tetragonal VMg₃₀CaO₃₂ in P4/mmm / r2SCAN+U (remark: the magnetic order is undecided) / magnetic moment: 3.00 μB/formula unit
rhombohedral Ca₂PF in R-3m / r2SCAN / magnetic moment: 0.00 μB/formula unit
HfFePt2 in P4/mmm / r2SCAN+rVV10 / magnetic moment: 2.10 μB/formula unit
triclinic V₃Cr₂Ba₅O₁₄ in P1 / r2SCAN (remark: another spin order may be lower) / magnetic moment: 4.99 μB/formula unit